Simulation summary

| Formula | Space group | Theory | Reciprocal of the direction-averaged inverse hole effective mass [m_0] | Isotropic shear modulus μ (Hill approximation) [GPa] | E_Hill [GPa] | Second-order elastic constant C11 [GPa] | Second-order elastic constant C12 [GPa] |
|---|---|---|---|---|---|---|---|
| ordered Hg0.5Zn0.5S | P3m1 | DFT (PBE) | 0.190 | 21.53 | 57.39 | 81.57 | 42.83 |